Simulation summary

Compound; Space group; Functional; Result
Gd5Ge3C; P63/mcm; r2SCAN; "unit cell volume 418.9 Å³; number of formula units Z 2"
InAlO3; R3c; PBEsol; "unit cell volume (hexagonal axes) 306.1 Å³; number of formula units Z 6"
AgCu2SbS4; I-4; r2SCAN+rVV10; unit cell volume (Z = 2) 328.5 Å³
WMo6; Fmmm; r2SCAN+rVV10; "unit cell volume 437.3 Å³; number of formula units Z 4; volume per atom 15.62 Å³"
LaNi2AsN; Cmcm; r2SCAN; "unit cell volume 291.4 Å³; number of atoms in the cell 20; volume per atom 14.57 Å³"
ZrCoSi; P4/nmm; r2SCAN; unit cell volume (6 atoms) 89.40 Å³
In2Sn2O7; Fd-3m; PET-OMat-S (machine-learned potential); unit cell volume (88 atoms) 1119 Å³
Fe2CoPd; P4/mmm; PBEsol; unit cell volume (4 atoms) 48.83 Å³